First-principles data

Compound, Space group, Method, Result
Sr-Ag-Zn compound SrAg2Zn2, P4/nmm, r2SCAN, mean atoms-in-molecules (AIM) charge on Sr 1.42 e; mean atoms-in-molecules (AIM) charge on Ag -0.67 e; mean atoms-in-molecules (AIM) charge on Zn -0.04 e
Ba6Ge2Br3Cl, C2/m, r2SCAN+rVV10, mean atoms-in-molecules (AIM) charge on Ba 1.29 e; mean atoms-in-molecules (AIM) charge on Ge -2.08 e; mean atoms-in-molecules (AIM) charge on Br -0.89 e; mean atoms-in-molecules (AIM) charge on Cl -0.90 e
BaSrRuO4 (barium strontium ruthenium oxide), I4mm, r2SCAN, mean atoms-in-molecules (AIM) charge on Ba 1.54 e; mean atoms-in-molecules (AIM) charge on Sr 1.61 e; mean atoms-in-molecules (AIM) charge on Ru 1.80 e; mean atoms-in-molecules (AIM) charge on O -1.24 e
In-Ga-Sn compound In5Ga4Sn, Cm, r2SCAN, mean atoms-in-molecules (AIM) charge on In 0.11 e; mean atoms-in-molecules (AIM) charge on Ga -0.11 e; mean atoms-in-molecules (AIM) charge on Sn -0.13 e
LaPt4Zn, F-43m, r2SCAN, mean atoms-in-molecules (AIM) charge on La 1.67 e; mean atoms-in-molecules (AIM) charge on Pt -0.52 e; mean atoms-in-molecules (AIM) charge on Zn 0.41 e
C16H10S2, P-1, r2SCAN+rVV10, mean atoms-in-molecules (AIM) charge on C -0.07 e; mean atoms-in-molecules (AIM) charge on S 0.07 e
Tl2CeSb2Se6, C2/m, r2SCAN+rVV10, mean atoms-in-molecules (AIM) charge on Tl 0.57 e; mean atoms-in-molecules (AIM) charge on Ce 1.81 e; mean atoms-in-molecules (AIM) charge on Sb 1.06 e; mean atoms-in-molecules (AIM) charge on Se -0.85 e
CsRbAgP (cesium rubidium silver phosphide), Ama2, r2SCAN+rVV10, mean atoms-in-molecules (AIM) charge on Cs 0.68 e; mean atoms-in-molecules (AIM) charge on Rb 0.74 e; mean atoms-in-molecules (AIM) charge on Ag -0.20 e; mean atoms-in-molecules (AIM) charge on P -1.22 e
SrTiTeO6, P-31c, r2SCAN, mean atoms-in-molecules (AIM) charge on Sr 1.72 e; mean atoms-in-molecules (AIM) charge on Ti 2.35 e; mean atoms-in-molecules (AIM) charge on Te 3.44 e; mean atoms-in-molecules (AIM) charge on O -1.25 e
Zr-Ni-Rh compound Zr2Ni6Rh, C2/m, r2SCAN, mean atoms-in-molecules (AIM) charge on Zr 1.66 e; mean atoms-in-molecules (AIM) charge on Ni -0.41 e; mean atoms-in-molecules (AIM) charge on Rh -0.86 e
SrCaCu2F8 (strontium calcium copper fluoride), I-4, r2SCAN+U, mean atoms-in-molecules (AIM) charge on Sr 1.73 e; mean atoms-in-molecules (AIM) charge on Ca 1.71 e; mean atoms-in-molecules (AIM) charge on Cu 1.41 e; mean atoms-in-molecules (AIM) charge on F -0.78 e
Sc-Fe-Ga compound ScFeGa2, Pnma, r2SCAN, mean atoms-in-molecules (AIM) charge on Sc 1.51 e; mean atoms-in-molecules (AIM) charge on Fe -0.17 e; mean atoms-in-molecules (AIM) charge on Ga -0.67 e
InGa14Sn, Amm2, r2SCAN, mean atoms-in-molecules (AIM) charge on In 0.26 e; mean atoms-in-molecules (AIM) charge on Ga -0.03 e; mean atoms-in-molecules (AIM) charge on Sn 0.10 e
Co-Ir-Pt compound Co3Ir2Pt2, C2/m, r2SCAN, mean atoms-in-molecules (AIM) charge on Co 0.54 e; mean atoms-in-molecules (AIM) charge on Ir -0.31 e; mean atoms-in-molecules (AIM) charge on Pt -0.50 e
ordered Ta0.625Nb0.375, P4/mmm, r2SCAN, mean atoms-in-molecules (AIM) charge on Ta -0.06 e; mean atoms-in-molecules (AIM) charge on Nb 0.10 e
ZnMoF6, P-31c, r2SCAN+U, mean atoms-in-molecules (AIM) charge on Zn 1.57 e; mean atoms-in-molecules (AIM) charge on Mo 2.66 e; mean atoms-in-molecules (AIM) charge on F -0.71 e
Ba3BiN2 (barium bismuth nitride), Cmcm, r2SCAN+rVV10, mean atoms-in-molecules (AIM) charge on Ba 1.25 e; mean atoms-in-molecules (AIM) charge on Bi -1.89 e; mean atoms-in-molecules (AIM) charge on N -0.93 e
Rb2AuHCl6, I4/mmm, r2SCAN+rVV10, mean atoms-in-molecules (AIM) charge on Rb 0.89 e; mean atoms-in-molecules (AIM) charge on Au 0.83 e; mean atoms-in-molecules (AIM) charge on H 0.41 e; mean atoms-in-molecules (AIM) charge on Cl -0.50 e
Sc3ZnC (scandium zinc carbide), Imma, r2SCAN, mean atoms-in-molecules (AIM) charge on Sc 1.53 e; mean atoms-in-molecules (AIM) charge on Zn -2.19 e; mean atoms-in-molecules (AIM) charge on C -2.40 e
Y-Sc-Mg compound YSc2Mg5, I4/mmm, r2SCAN, mean atoms-in-molecules (AIM) charge on Y 0.88 e; mean atoms-in-molecules (AIM) charge on Sc 0.89 e; mean atoms-in-molecules (AIM) charge on Mg -0.53 e
BaNiGe (barium nickel germanide), P213, r2SCAN, mean atoms-in-molecules (AIM) charge on Ba 1.18 e; mean atoms-in-molecules (AIM) charge on Ni -0.54 e; mean atoms-in-molecules (AIM) charge on Ge -0.64 e
Ta-Ni-Pd compound TaNi3Pd2, Cmmm, r2SCAN, mean atoms-in-molecules (AIM) charge on Ta 1.48 e; mean atoms-in-molecules (AIM) charge on Ni -0.15 e; mean atoms-in-molecules (AIM) charge on Pd -0.51 e
Ba-Ni-Ag compound Ba8NiAg2, C2/m, r2SCAN+rVV10, mean atoms-in-molecules (AIM) charge on Ba 0.54 e; mean atoms-in-molecules (AIM) charge on Ni -1.63 e; mean atoms-in-molecules (AIM) charge on Ag -1.36 e
Ti2S3, P21/m, r2SCAN, mean atoms-in-molecules (AIM) charge on Ti 1.68 e; mean atoms-in-molecules (AIM) charge on S -1.12 e